When In2Ti3V in Cmmm is calculated with r2SCAN, the net moment is 0.00 μB/atom. We ran r2SCAN on BaMg2Zn2 in I4/mmm and found that its permittivity at 633 nm (ε1) is -11 and its permittivity at 633 nm (ε2) is 15. When M'-fergusonite holmium tantalate is calculated with r2SCAN, the rms displacement at 298 K (O, a) is 0.074 Å, the rms displacement at 298 K (O, b) is 0.076 Å and the rms displacement at 298 K (O, c) is 0.076 Å. We ran r2SCAN on AgCr4Se8Zn in F-43m and found that its rms displacement along one axis at 298 K (Ag) is 0.112 Å, its rms displacement along one axis at 298 K (Zn) is 0.106 Å, its rms displacement along one axis at 298 K (Cr) is 0.092 Å and its rms displacement along one axis at 298 K (Se) is 0.093 Å. We ran r²SCAN with HSE06's shift on amorphous germanium-silicon-tellurium-selenium (18 at.% Ge, 27 at.% Si, 50 at.% Te and 5 at.% Se) (remark: a learned potential made the glass) and found that its refractive index at 1550 nm is 3.358. We ran r2SCAN on BaCr5Se8 in C2/m and found that its energy of formation is -1.04 eV/atom. When Er4Rh7Sb6 in Im-3m is calculated with r2SCAN, the electron phonon coupling lambda is 0.46, the three lowest branches share of lambda is 6 %, the superconducting temperature without 4f moments is 0.63 K, the superconducting temperature anisotropic without 4f moments is 0.72 K, the superconducting temperature by McMillan's formula without 4f moments is 0.71 K and the superconducting temperature by Allen and Dynes formula without 4f moments is 0.72 K. We ran HSE06 on the C vacancy (V_C) in 8H-silicon carbide in P63mc (Wyckoff site 2b, x = 1/3, y = 2/3, z = 0.22) and found that its emission width at 300 K (hole capture at charge +1) is 0.52 eV.